According to r2SCAN meta-GGA, MgZnS2 [P3m1] has a strongest Raman line of 80 cm-1, a strongest Raman line percent of area of 56, a strongest Raman line efficiency of 43 ×10⁻⁹ per cm per sr, a total Raman efficiency of 77 ×10⁻⁹ per cm per sr and a mean electronic permittivity of 4.55.